compound  space group  system  observed  method  remark  result
CsNaY3(O2)F9  Ama2  (001) surface  -  r2SCAN+rVV10  -  surface energy γ 0.69 J/m2
monoclinic AlInAu6Ba2  C2/m  -  -  r2SCAN meta-GGA  -  real permittivity ε′ at 633 nm -7.9; imaginary part of the dielectric function at 633 nm 15
amorphous Si0.77Mg0.23O1.038N0.488  -  -  -  r2SCAN with HSE06's shift  a learned potential made the glass  calculated Tauc optical gap 5.77 eV; refractive index at 633 nm 1.704
hexagonal LaHICl  P6_3mc  -  -  r2SCAN+rVV10  -  lanthanum electric field gradient (Vzz) 9.48 ×10²¹ V/m²; η of the EFG at La 0.00; modulus of the lanthanum nuclear quadrupole coupling e²Qq/h 47.2 MHz; max. NQR freq. (La) 10.1 MHz; hydrogen electric field gradient (Vzz) -0.37 ×10²¹ V/m²; η of the EFG at H 0.00
monoclinic Zr2Se3  C2/m  -  -  r2SCAN meta-GGA  -  reflectance at a wavelength of 450 nm 25 %; reflectance at a wavelength of 550 nm 21 %; reflectance at a wavelength of 633 nm 29 %; reflectance at a wavelength of 650 nm 31 %
cubic Ga4Sb3As  P-43m  Sb(Ga)  -  HSE06 hybrid DFT  further charges may be stable  ε(+/2+) − Ev 0.34 eV; Ec − ε(+/2+) 0.12 eV
triclinic Fe2BeBr8  P1  -  -  r2SCAN+U+rVV10 shifted to the HSE06 gap  -  n at 589 nm along the indicatrix axis 19° from the crystallographic c axis 2.00; RI at 589 nm (vibration direction 39° from a) 2.12; refractive index n at 29° from [010] (λ = 589 nm) 2.20
amorphous Ge36Se64  -  -  -  r2SCAN+rVV10  a learned potential made the glass  harmonic heat capacity at 100 K 0.217 J/g·K; harmonic heat capacity at 150 K 0.263 J/g·K; harmonic heat capacity at 200 K 0.286 J/g·K; harmonic heat capacity at 250 K 0.299 J/g·K; harmonic heat capacity at 300 K 0.306 J/g·K; harmonic heat capacity at 400 K 0.314 J/g·K
zinc-blende AlP  -  -  thermal conductivity = 0.9 W/(cm K) (zincblende)  Boltzmann equation in the hybrid HSE06  -  HSE06 BTE fraction of phonon thermal conductivity arising from intermode tunneling at 300 K 0.41 %; κL anisotropy (max/min) at 300 K from the HSE06 phonon BTE 1.00; lattice contribution to the thermal conductivity at 300 K, minimized over direction (Boltzmann equation, HSE06 hybrid functional) 106.06 W/(m·K); mean ratio of phonon linewidth to phonon frequency at 300 K from the Boltzmann equation with HSE06 force constants 0.29 %; HSE06-BTE ⟨κl⟩ at 300 K 106.06 W/(m·K); isotropically averaged κph for 20 nm grains at 300 K at the HSE06 level 14.1 W/(m·K)
Mn5SnO12  C2/m  at 300 K  -  r2SCAN+U+rVV10  -  median mean free path of heat-carrying phonons 51 nm; median speed of heat-carrying phonons 4.8 km/s; κ-weighted median phonon relaxation time 9.5 ps
monoclinic GaTeI  P2_1/c  -  -  r2SCAN+D4  -  sliding energy barrier 4.83 meV/Å^2
triclinic Na2B2O4(OH)4·6H2O  P-1  hole transport  -  r2SCAN+SOC  The holes are so heavy that they may hop rather than move in bands, which the calculation assumes  Seebeck coefficient S at T = 600 K and doping concentration 1e+18 cm⁻³ 770 μV/K; Seebeck coefficient S at T = 600 K and doping concentration 1e+19 cm⁻³ 571 μV/K; Seebeck coefficient S at T = 600 K and doping concentration 1e+20 cm⁻³ 372 μV/K; Seebeck coefficient S at T = 600 K and doping concentration 1e+21 cm⁻³ 164 μV/K